Calculated properties

Ag5 O6 Te1 (C2/m, No. 12) | DFT-r2SCAN | mean net atomic charge of Ag from Bader analysis: 0.71 e | mean net atomic charge of Te from Bader analysis: 3.28 e | mean net atomic charge of O from Bader analysis: -1.14 e